Computed values

r2SCAN+rVV10 run on chromium arsenide CrAs2 in Cmc21, (110) face, 8.8 Å film finished: largest spin moment on one atom = 3.186 μB
DFT (LDA) run on NdSBr in P4/nmm finished: largest spin moment on one atom = 3.404 μB
rev-vdW-DF2 run on CrSCl in P3m1, at 4 GPa finished: largest spin moment on one atom = 2.883 μB, magnetocrystalline anisotropy (positive for an easy axis) = 0.015 meV/atom, magnetocrystalline anisotropy per volume (positive for an easy axis) = 0.141 MJ/m³, orbital moment of the most magnetic element = -0.016 μB
hybrid DFT (HSE06) run on bismuth ruthenium iron oxide Bi2RuFeO6 in C2/m finished: largest spin moment on one atom = 4.109 μB
DFT (r2SCAN) run on vanadium gallium fluoride VGaF6 in R-3, +0.75% biaxial strain in the (0001) plane finished: largest spin moment on one atom = 1.655 μB, energy relative to the unstrained cell = 0.180 meV/atom, mean in-plane stress, positive in tension = 0.314 GPa
DFT (PBEsol) run on cesium osmium fluoride CsOsF6 in R-3m, +2.4% shear strain between [1-100] and [11-20] finished: largest spin moment on one atom = 1.587 μB, energy relative to the unstrained cell = 0.244 meV/atom, shear stress = 0.173 GPa
DFT (PBEsol) run on Ag2MnSeO6 in R3, spins up-up-down finished: largest spin moment on one atom = 2.592 μB, energy relative to the parallel start = 1.554 meV per Mn atom
DFT (PBEsol) run on MgMn4Se2Te3 in I-4m2, spins alternating (100) planes finished: largest spin moment on one atom = 4.123 μB, energy relative to the ferromagnetic start = -206.0 meV per Mn atom